1. (1 1 0)-oriented cubic Cu1 Mg1 Rh1 Sn1 surface in F-43m, thickness t = 4.4 Å: r2SCAN surface energy σ 0.96 J/m2
2. YBiTe in P4/nmm, (111) surface: r2SCAN+rVV10 surface energy σ 0.62 J/m2